GaO$_{7}$VW (space group Pm); PBE; calculated least direct gap 3.72 eV